Simulation summary

Task: estimate the PET-OMat-S (machine-learned potential) result for Ti4ZnCoN2 (Amm2).
Answer: lowest ω_opt(Γ) (< 0 if imaginary) 12.95 cm-1

Q: What does PBEsol give for ZnCdAt4 (P2221) (+1.8% shear strain between [010] and [001])?
A: The lowest ω_opt(Γ) (< 0 if imaginary) is 17.12 cm-1.

Q: What does PET-OMAD-S (machine-learned potential) give for MgHgZnSe₃ (Cm)?
A: The lowest ω_opt(Γ) (< 0 if imaginary) is 31.21 cm-1, the average lattice thermal conductivity at 300 K is 1.454 W/m·K and the κl,avg (300 K, no isotope scattering) is 1.467 W/m·K.

Task: estimate the PBEsol result for SrGeBr (R-3m) (remark: doubtful: it relaxed to a cell whose proportions differ from the given one's by over 8%).
Answer: lowest ω_opt(Γ) (< 0 if imaginary) 45.10 cm-1

Task: estimate the PET-OMat-S (machine-learned potential) result for Mn₂Rh₃Ge (P6₃/mmc) (remark: not the ground state).
Answer: lowest ω_opt(Γ) (< 0 if imaginary) -71.31 cm-1

Q: What does PET-MAD-S 1.6 (machine-learned potential) give for Ba2Zn (I4/mcm)?
A: The lowest ω_opt(Γ) (< 0 if imaginary) is 42.59 cm-1.

Q: What does PET-OMAD-S (machine-learned potential) give for LuCuGe (P6₃mc)?
A: The lowest ω_opt(Γ) (< 0 if imaginary) is 94.69 cm-1.

Q: What does PBEsol give for ordered Sc₀.₅Ga₀.₅N (Cm)?
A: The lowest ω_opt(Γ) (< 0 if imaginary) is 131.6 cm-1.

Q: What does HSE06 give for lead metaniobate (C2/m) (biaxially strained by -3% in the (001) plane)?
A: The lowest ω_opt(Γ) (< 0 if imaginary) is 53.71 cm-1.

Task: estimate the MACE-MPA-0 (machine-learned potential) result for B₅P₂AsSb₂ (R3m).
Answer: lowest ω_opt(Γ) (< 0 if imaginary) 58.18 cm-1

Q: What does PBEsol give for ScMnC₂ (P4/nmm)?
A: The lowest ω_opt(Γ) (< 0 if imaginary) is 106.3 cm-1.

Q: What does HSE06+D3(BJ) give for InGaS₃ (Cmc2₁)?
A: The lowest ω_opt(Γ) (< 0 if imaginary) is 44.74 cm-1.

Q: What does PBEsol give for MoSi2-type Au₂Al (+1.6% strain applied along the [110] axis)?
A: The lowest ω_opt(Γ) (< 0 if imaginary) is 86.20 cm-1.

Q: What does r2SCAN give for BaCa₂MgO (P4/mmm)?
A: The lowest ω_opt(Γ) (< 0 if imaginary) is 87.98 cm-1.

Task: estimate the MACE-MPA-0 (machine-learned potential) result for Nb₃N₂ (R-3c).
Answer: lowest ω_opt(Γ) (< 0 if imaginary) 150.3 cm-1

Q: What does PET-OMAD-S (machine-learned potential) give for Mg₂Cd₂STe₃ (Cm)?
A: The lowest ω_opt(Γ) (< 0 if imaginary) is 30.48 cm-1.

Q: What does PBEsol give for anatase (titanium dioxide) (+1.5% shear deformation between [001] and [100]) (remark: doubtful: the differences between the cells may be largely numerical noise or rounding)?
A: The lowest ω_opt(Γ) (< 0 if imaginary) is 134.9 cm-1.

Q: What does HSE06 give for MoWSi₂C₄ (P3m1)?
A: The lowest ω_opt(Γ) (< 0 if imaginary) is 70.58 cm-1.

Q: What does PET-OMat-S (machine-learned potential) give for c-zirconium(IV) nitride (I-43d) (biaxially strained by +1% in the (110) plane)?
A: The lowest ω_opt(Γ) (< 0 if imaginary) is 113.9 cm-1.

Q: What does PBEsol give for tantalum phosphide (Pnma)?
A: The lowest ω_opt(Γ) (< 0 if imaginary) is 108.0 cm-1.

Q: What does MACE-MPA-0 (machine-learned potential) give for gallium oxide (Pbcn) (biaxially strained by +1% in the (010) plane)?
A: The lowest ω_opt(Γ) (< 0 if imaginary) is 127.3 cm-1.

Task: estimate the MACE-MPA-0 (machine-learned potential) result for LaNiCuGa (R3m) (+3% axial strain along [1-100] at fixed cross-section).
Answer: lowest ω_opt(Γ) (< 0 if imaginary) 68.13 cm-1

Task: estimate the MACE-MPA-0 (machine-learned potential) result for BaMgZnGa₂ (I-4m2) (+2% axial strain along [110] at fixed cross-section).
Answer: lowest ω_opt(Γ) (< 0 if imaginary) 65.50 cm-1

Q: What does r2SCAN give for WSi₃C₄ (Amm2)?
A: The lowest ω_opt(Γ) (< 0 if imaginary) is 142.4 cm-1.